Simulation summary

r²SCAN gives trigonal HfPr3As2F7 (P-3) a conventional cell volume (78 atoms) of 1247 Å³. r²SCAN gives hexagonal InTi4C2As (P-6m2) a unit cell volume (8 atoms) of 113.4 Å³ and a volume per atom of 14.17 Å³. r²SCAN predicts that orthorhombic Ga2Mg4Y2Si (Pmc2_1) has a unit cell volume of 386.8 Å³ and a number of formula units Z of 2. EAM (force field) gives rhombohedral PbMg5 (R32) a volume of the unit cell (hexagonal axes) of 425.9 Å³ and a number of formula units Z of 3. RPBE predicts that B2 NiAl (Pm-3m) has a unit cell volume of 24.79 Å³ and a number of atoms in the cell of 2. r²SCAN gives tetragonal RhMg2CaBa (P4/mmm) a unit cell volume (Z = 1) of 147.9 Å³. r²SCAN gives YAl2 (Fd-3m) a unit cell volume (24 atoms) of 483.8 Å³ and a volume per atom of 20.16 Å³. HISS+SOC predicts that tetragonal AgWZr (P4/nmm) has a cell volume V of 109.4 Å³, a number of atoms in the cell of 6 and a volume per atom of 18.24 Å³. PBEsol gives trigonal CdRbSbBr6 (P312) a unit cell volume (Z = 1) of 336.3 Å³ and a volume per atom of 37.37 Å³. r²SCAN+rVV10 predicts that RuSbTe4 (P63/mmc) has a unit-cell volume (Z = 2) of 333.4 Å³. PBEsol predicts that monoclinic Zn2AgK3Se4 (Cm) has a unit-cell volume (Z = 2) of 533.5 Å³ and a volume per atom of 26.68 Å³. revPBE predicts that rock-salt ZrN (Fm-3m) has a cell volume of 98.10 Å³ and a number of atoms in the cell of 8. PBE predicts that Ni3Ru2Re2O12 (C2/m) has a cell volume (38 atoms) of 400.1 Å³. r²SCAN gives orthorhombic GaZnIrCa (Amm2) a unit-cell volume of 305.4 Å³ and a number of atoms in the cell of 16. HSE06 predicts that tetragonal GaMg2AgS4 (I-42m) has a cell volume (Z = 2) of 354.7 Å³. SOGGA11 predicts that Sr4Pt2Pd (R-3m) has a volume of the conventional unit cell (hexagonal axes) of 642.6 Å³ and a number of formula units Z of 3. PET-MAD-S 1.6 (machine-learned potential) predicts that rhombohedral Zr4N3 (R-3m) has a cell volume V (hexagonal axes) of 297.8 Å³ and a number of formula units Z of 3. r²SCAN gives orthorhombic Al7Au2Y3 (Cmmm) a volume of the conventional unit cell (Z = 2) of 483.8 Å³. SevenNet-l3i5 (machine-learned potential) gives cubic NbLaSn2O6 (Fm-3m) a volume of the conventional unit cell (40 atoms) of 650.7 Å³. SevenNet-0 (machine-learned potential) gives monoclinic SnSiO4 (C2) a conventional cell volume of 464.7 Å³, a number of formula units Z of 4 and a volume per atom of 19.36 Å³. PBE predicts that alpha-GeTe (R3m) has a conventional cell volume (hexagonal axes, Z = 3) of 169.0 Å³. r²SCAN gives cubic Bi4Pb3Sr (Pm-3m) a conventional cell volume of 284.2 Å³ and a number of atoms in the cell of 8. r²SCAN+SOC predicts that orthorhombic CuLi4NCl2 (Immm) has a unit cell volume of 249.1 Å³ and a number of formula units Z of 2. PET-OMAD-S (machine-learned potential) predicts that hexagonal Al3Cu2Sr (P6/mmm) has a unit cell volume of 105.8 Å³, a number of atoms in the cell of 6 and a volume per atom of 17.63 Å³.